Calculated properties

Ti2CH2 (P-3m1) | r2SCAN meta-GGA | unit cell volume: 41.50 Å³ | number of formula units Z: 1
Cs4SnO4 (C2/m) | MACE-MPA-0 (machine-learned potential) (remark: doubtful: it relaxed to a cell whose proportions differ from the given one's by over 8%) | unit cell volume: 518.9 Å³ | number of atoms in the cell: 18
LaScAsTe (R3m) | PET-OMat-S (machine-learned potential) | unit cell volume (hexagonal axes): 327.3 Å³ | number of atoms in the cell: 12 | volume per atom: 27.27 Å³
Fr2Ga2Bi2O (C2/m) | AM05 | unit cell volume: 465.7 Å³ | number of formula units Z: 2